Q: What does PBEsol, with the gap widened to HSE06's give for WAg2Se4 (I-42m, #121)?
A: The ε_∞ (scissor-corrected to the HSE06 gap) is 7.3 and the static permittivity ε_s (HSE06-corrected band gap) is 7.8.

Task: estimate the PBEsol, with the gap widened to HSE06's result for Al2Mg2Se4S (P3m1, #156) (carriers: holes).
Answer: ε_∞ (scissor-corrected to the HSE06 gap) 5.4 and static permittivity ε_s (HSE06-corrected band gap) 9.9